Calculations on tetragonal ErCo2Si2 (I4/mmm) with DFT (r2SCAN) yield a perceptual lightness L* of 72, an a* (CIELAB colour) of 6, a CIELAB b* (+ yellow, − blue) of 4 and a metric chroma C*<sub>ab</sub> of 7.
Calculations on Ba2Mg3AlGe4 (P-4m2) with DFT (r2SCAN) yield a perceptual lightness L* of 73, an a* (CIELAB colour) of 2, a CIELAB b* (+ yellow, − blue) of -9 and a metric chroma C*<sub>ab</sub> of 9.
Calculations on Ta<sub>3</sub>Fe<sub>2</sub>Ru (P4/mmm) with DFT (r2SCAN) yield a perceptual lightness L* of 78, an a* (CIELAB colour) of 1, a CIELAB b* (+ yellow, − blue) of 2 and a metric chroma C*<sub>ab</sub> of 2.
With r2SCAN+rVV10, we obtain for Ba2PdSn (R3m) a perceptual lightness L* of 73, an a* (CIELAB colour) of -3, a CIELAB b* (+ yellow, − blue) of 17 and a metric chroma C*<sub>ab</sub> of 18.
With DFT (r2SCAN), we obtain for Ta<sub>2</sub>CoB<sub>2</sub> (Immm) a perceptual lightness L* of 75, an a* (CIELAB colour) of 2, a CIELAB b* (+ yellow, − blue) of 1 and a metric chroma C*<sub>ab</sub> of 2.
Calculations on BaScGa<sub>2</sub> (P4/mmm) with DFT (r2SCAN) yield a perceptual lightness L* of 80, an a* (CIELAB colour) of 3, a CIELAB b* (+ yellow, − blue) of 3 and a metric chroma C*<sub>ab</sub> of 4.
Calculations on Sr<sub>2</sub>Pd<sub>4</sub>Ge<sub>3</sub>Bi (P-4m2) with DFT (r2SCAN) yield a perceptual lightness L* of 83, an a* (CIELAB colour) of -3, a CIELAB b* (+ yellow, − blue) of 24 and a metric chroma C*<sub>ab</sub> of 24.
With DFT (r2SCAN), we obtain for RhInGa (P-62m) a perceptual lightness L* of 80, an a* (CIELAB colour) of 3, a CIELAB b* (+ yellow, − blue) of 11 and a metric chroma C*<sub>ab</sub> of 11.
With DFT (r2SCAN), we obtain for NiP4 (C2/m) a perceptual lightness L* of 72, an a* (CIELAB colour) of 1, a CIELAB b* (+ yellow, − blue) of 5 and a metric chroma C*<sub>ab</sub> of 5.
Calculations on TiPd<sub>2</sub>Zn (Pmmn) with DFT (r2SCAN) yield a perceptual lightness L* of 78, an a* (CIELAB colour) of 1, a CIELAB b* (+ yellow, − blue) of 6 and a metric chroma C*<sub>ab</sub> of 6.
Calculations on Sc<sub>3</sub>OsO (Cmcm) with DFT (r2SCAN) yield a perceptual lightness L* of 73, an a* (CIELAB colour) of 0.00, a CIELAB b* (+ yellow, − blue) of -3 and a metric chroma C*<sub>ab</sub> of 3.
Calculations on BaCdGe (P6<sub>3</sub>/mmc) with DFT (r2SCAN) yield a perceptual lightness L* of 73, an a* (CIELAB colour) of 5, a CIELAB b* (+ yellow, − blue) of 8 and a metric chroma C*<sub>ab</sub> of 9.
With DFT (r2SCAN), we obtain for La<sub>2</sub>YAu<sub>3</sub> (Cmmm) a perceptual lightness L* of 80, an a* (CIELAB colour) of -6, a CIELAB b* (+ yellow, − blue) of 9 and a metric chroma C*<sub>ab</sub> of 10.
Calculations on BiInSn<sub>2</sub>Te<sub>4</sub> (I-4m2) with r2SCAN+rVV10 yield a perceptual lightness L* of 86, an a* (CIELAB colour) of 1, a CIELAB b* (+ yellow, − blue) of -1 and a metric chroma C*<sub>ab</sub> of 2.
With DFT (r2SCAN), we obtain for TiNbGaAl (Pmmm) a perceptual lightness L* of 75, an a* (CIELAB colour) of 4, a CIELAB b* (+ yellow, − blue) of 3 and a metric chroma C*<sub>ab</sub> of 5.
Calculations on Au<sub>4</sub>ZnAl (C2/c) with DFT (r2SCAN) yield a perceptual lightness L* of 89, an a* (CIELAB colour) of -1, a CIELAB b* (+ yellow, − blue) of 1 and a metric chroma C*<sub>ab</sub> of 1.
With DFT (r2SCAN), we obtain for La<sub>2</sub>RuAgIn (P2<sub>1</sub>/m) a perceptual lightness L* of 79, an a* (CIELAB colour) of 1, a CIELAB b* (+ yellow, − blue) of 1 and a metric chroma C*<sub>ab</sub> of 2.
With DFT (r2SCAN), we obtain for Nb<sub>4</sub>GaC<sub>2</sub>As (P-6m2) a perceptual lightness L* of 77, an a* (CIELAB colour) of -3, a CIELAB b* (+ yellow, − blue) of 1 and a metric chroma C*<sub>ab</sub> of 3.
Calculations on PdNF (P-1) with r2SCAN+rVV10 yield a perceptual lightness L* of 53, an a* (CIELAB colour) of 7, a CIELAB b* (+ yellow, − blue) of -9 and a metric chroma C*<sub>ab</sub> of 12.
With DFT (r2SCAN), we obtain for LaPt2Zn (Pmmn) a perceptual lightness L* of 80, an a* (CIELAB colour) of -1, a CIELAB b* (+ yellow, − blue) of 7 and a metric chroma C*<sub>ab</sub> of 7.
With DFT (r2SCAN), we obtain for Ca<sub>2</sub>AuSn (P4/mmm) a perceptual lightness L* of 82, an a* (CIELAB colour) of 2, a CIELAB b* (+ yellow, − blue) of 11 and a metric chroma C*<sub>ab</sub> of 12.
Calculations on Ca<sub>3</sub>Pd<sub>7</sub>Ag<sub>2</sub> (R-3m) with DFT (r2SCAN) yield a perceptual lightness L* of 82, an a* (CIELAB colour) of 1, a CIELAB b* (+ yellow, − blue) of 8 and a metric chroma C*<sub>ab</sub> of 8.
Calculations on LaAu<sub>2</sub>InAl (P4/nmm) with DFT (r2SCAN) yield a perceptual lightness L* of 79, an a* (CIELAB colour) of -4, a CIELAB b* (+ yellow, − blue) of 14 and a metric chroma C*<sub>ab</sub> of 15.
With DFT (r2SCAN), we obtain for CaLa<sub>2</sub>Pd<sub>9</sub> (P4/mmm) a perceptual lightness L* of 75, an a* (CIELAB colour) of -1, a CIELAB b* (+ yellow, − blue) of 0.00 and a metric chroma C*<sub>ab</sub> of 1.
With DFT (r2SCAN), we obtain for Sc3Zn2Al2 (C2/m) a perceptual lightness L* of 78, an a* (CIELAB colour) of 1, a CIELAB b* (+ yellow, − blue) of -1 and a metric chroma C*<sub>ab</sub> of 1.
Calculations on Y4Ni3Ru (P4/mmm) with DFT (r2SCAN) yield a perceptual lightness L* of 74, an a* (CIELAB colour) of 2, a CIELAB b* (+ yellow, − blue) of 3 and a metric chroma C*<sub>ab</sub> of 4.
Calculations on MgZnGa<sub>14</sub> (Cmmm) with DFT (r2SCAN) yield a perceptual lightness L* of 97, an a* (CIELAB colour) of 0.00, a CIELAB b* (+ yellow, − blue) of 0.00 and a metric chroma C*<sub>ab</sub> of 0.00.
Calculations on Y2Ni4ZnSi3 (P-4m2) with DFT (r2SCAN) yield a perceptual lightness L* of 77, an a* (CIELAB colour) of -3, a CIELAB b* (+ yellow, − blue) of 13 and a metric chroma C*<sub>ab</sub> of 13.
With DFT (r2SCAN), we obtain for Sc<sub>4</sub>NiPd<sub>3</sub> (P4/mmm) a perceptual lightness L* of 70, an a* (CIELAB colour) of 5, a CIELAB b* (+ yellow, − blue) of 18 and a metric chroma C*<sub>ab</sub> of 19.
Calculations on SrMgZnGa<sub>2</sub> (I-4m2) with DFT (r2SCAN) yield a perceptual lightness L* of 80, an a* (CIELAB colour) of -7, a CIELAB b* (+ yellow, − blue) of 2 and a metric chroma C*<sub>ab</sub> of 7.
With DFT (r2SCAN), we obtain for Hf<sub>2</sub>Zr<sub>3</sub>Zn (P4/mmm) a perceptual lightness L* of 79, an a* (CIELAB colour) of 0.00, a CIELAB b* (+ yellow, − blue) of 8 and a metric chroma C*<sub>ab</sub> of 8.
Calculations on LaNiAuAl<sub>5</sub> (Imm2) with DFT (r2SCAN) yield a perceptual lightness L* of 82, an a* (CIELAB colour) of -2, a CIELAB b* (+ yellow, − blue) of 1 and a metric chroma C*<sub>ab</sub> of 2.